First-principles data

RhEuF6 in Fm-3m, #225 by DFT (r2SCAN) -> electric field gradient (EFG) Vzz at rhodium nuclei 1.90 ×10²¹ V/m², rhodium electric field gradient (EFG) asymmetry parameter 0.00, electric field gradient (EFG) Vzz at fluorine nuclei 15.6 ×10²¹ V/m², fluorine electric field gradient (EFG) asymmetry parameter 0.04